DFT results

* hexagonal NaAlAsH (P6₃mc, #186), +2% uniaxial strain along [11-20]: DFT (PBEsol) lowest Γ-point phonon frequency excluding acoustic modes (imaginary reported as negative) 57.17 cm⁻¹, average high-frequency dielectric constant 6.731, static refractive index n(0) averaged over directions 2.595
* rhombohedral Si₃Ge₇ (R3m, #160), -2% biaxial strain in the (0001) plane: r2SCAN meta-GGA lowest Γ-point phonon frequency excluding acoustic modes (imaginary reported as negative) 51.90 cm⁻¹
* WAlO4 (Cmmm), -4.5% uniaxial strain along [001]: r2SCAN meta-GGA lowest Γ-point phonon frequency excluding acoustic modes (imaginary reported as negative) 148.8 cm⁻¹
* tetragonal CuHg₂BS₄ (I4̄, #82), +1.5% uniaxial strain along [100], other dimensions held: r2SCAN meta-GGA lowest Γ-point phonon frequency excluding acoustic modes (imaginary reported as negative) 35.03 cm⁻¹
* KSbS (P21/m): MACE-MPA-0 (machine-learned potential) lowest Γ-point phonon frequency excluding acoustic modes (imaginary reported as negative) 13.54 cm⁻¹
* CsClF6 (R-3): PBEsol+D3(BJ) lowest Γ-point phonon frequency excluding acoustic modes (imaginary reported as negative) 65.07 cm⁻¹
* tetragonal Nb₈Ir (I4/mmm, #139): DFT (PBEsol) lowest Γ-point phonon frequency excluding acoustic modes (imaginary reported as negative) 104.9 cm⁻¹
* tetragonal CaZn₃Ge (I4mm, #107): PET-OMat-S (machine-learned potential) lowest Γ-point phonon frequency excluding acoustic modes (imaginary reported as negative) 85.85 cm⁻¹
* GaSnSe3 (P-31m): DFT-LDA lowest Γ-point phonon frequency excluding acoustic modes (imaginary reported as negative) 35.81 cm⁻¹
* L12 TiCo3 (Pm-3m), +1.2% biaxial strain in the (110) plane: MEAM (force field) lowest Γ-point phonon frequency excluding acoustic modes (imaginary reported as negative) 167.8 cm⁻¹
* tetragonal CoNi₂Ga (P4/mmm, #123), -1% uniaxial strain along [001]: DFT (PBEsol) lowest Γ-point phonon frequency excluding acoustic modes (imaginary reported as negative) 167.6 cm⁻¹
* CsAgTe (P-6m2): PET-MAD-S 1.6 (machine-learned potential) lowest Γ-point phonon frequency excluding acoustic modes (imaginary reported as negative) 56.12 cm⁻¹
* hexagonal MoP, -3% biaxial strain in the (11-20) plane: HSE06 hybrid DFT lowest Γ-point phonon frequency excluding acoustic modes (imaginary reported as negative) 446.1 cm⁻¹
* GaAlNP (R3m): r2SCAN meta-GGA lowest Γ-point phonon frequency excluding acoustic modes (imaginary reported as negative) 75.00 cm⁻¹
* SrMg2Bi2 (I4/mmm), +2% biaxial strain in the (001) plane, other dimensions held: DFT (PBEsol) lowest Γ-point phonon frequency excluding acoustic modes (imaginary reported as negative) 45.80 cm⁻¹
* hexagonal WCu₂ (P6/mmm, #191), on the lattice of TiCu2: DFT (PBEsol) lowest Γ-point phonon frequency excluding acoustic modes (imaginary reported as negative) 63.42 cm⁻¹, phonon-limited basal-plane resistivity at 300 K 32.78 μΩ·cm, phonon-limited resistivity along the c axis at 300 K 18.36 μΩ·cm, dimensionless electron–phonon coupling λel-ph 0.480, mean free path le of conduction electrons at 300 K 3.978 nm
* rhombohedral RbIrS₂ (R3m, #160), on the lattice of CsIrS2: PET-OMAD-S (machine-learned potential) lowest Γ-point phonon frequency excluding acoustic modes (imaginary reported as negative) 64.57 cm⁻¹
* rhombohedral Zr₂ZnN (R3̄m, #166): DFT (PBEsol) lowest Γ-point phonon frequency excluding acoustic modes (imaginary reported as negative) 123.6 cm⁻¹
* tetragonal SrTiO₃ (I4/mcm, #140): HSE06 hybrid DFT (remark: doubtful: two programs disagree under PBEsol) lowest Γ-point phonon frequency excluding acoustic modes (imaginary reported as negative) -104.0 cm⁻¹
* Ga2AlAs3 (P3m1): DFT (PBEsol) lowest Γ-point phonon frequency excluding acoustic modes (imaginary reported as negative) 37.59 cm⁻¹
* PbMnF6 (R-3): HSE06 hybrid DFT lowest Γ-point phonon frequency excluding acoustic modes (imaginary reported as negative) 62.39 cm⁻¹
* L12 Ag₃In, +3.38% shear strain between [001] and [110]: r2SCAN meta-GGA lowest Γ-point phonon frequency excluding acoustic modes (imaginary reported as negative) 87.56 cm⁻¹
* tetragonal Sc₂AlN₃ (I4/mmm, #139), at 1.5 GPa: GAM lowest Γ-point phonon frequency excluding acoustic modes (imaginary reported as negative) -54.34 cm⁻¹
* MgZnNa2F6 (Fm-3m): DFT (PBEsol) lowest Γ-point phonon frequency excluding acoustic modes (imaginary reported as negative) -127.7 cm⁻¹, average high-frequency dielectric constant 2.084, static refractive index n(0) averaged over directions 1.444, double refraction (ne − no) 0.000
* trigonal Zn₃Ga₃Si₂TaO₁₄ (P321, #150): DFT (PBEsol) lowest Γ-point phonon frequency excluding acoustic modes (imaginary reported as negative) -109.0 cm⁻¹, average high-frequency dielectric constant 4.098, static refractive index n(0) averaged over directions 2.024, double refraction (ne − no) 0.069
* orthorhombic K₄Be₄AsP₃ (Imm2, #44): SOGGA11 lowest Γ-point phonon frequency excluding acoustic modes (imaginary reported as negative) 67.14 cm⁻¹
* monoclinic ZnBiS₂I (C2/m, #12): PET-OMat-S (machine-learned potential) lowest Γ-point phonon frequency excluding acoustic modes (imaginary reported as negative) -84.14 cm⁻¹
* trigonal TaMo₃Se₇Te (P3m1, #156): r2SCAN+D3(BJ) lowest Γ-point phonon frequency excluding acoustic modes (imaginary reported as negative) 16.15 cm⁻¹
* hexagonal Ni₃In₂Bi (P6̄m2, #187): DFT (PBEsol) lowest Γ-point phonon frequency excluding acoustic modes (imaginary reported as negative) 81.98 cm⁻¹
* AgHg2GaSe2S2 (Cm), on the lattice of AgHg2InSe2S2: r2SCAN meta-GGA lowest Γ-point phonon frequency excluding acoustic modes (imaginary reported as negative) 23.66 cm⁻¹
* rhombohedral NbS₂ (R3̄m, #166), at 0.5 GPa: GFN1-xTB (tight binding) lowest Γ-point phonon frequency excluding acoustic modes (imaginary reported as negative) 160.9 cm⁻¹
* rhombohedral Be₂Zn₃Se₄Te (R3m, #160), -3% biaxial strain in the (11-20) plane: DFT (PBEsol) lowest Γ-point phonon frequency excluding acoustic modes (imaginary reported as negative) 37.65 cm⁻¹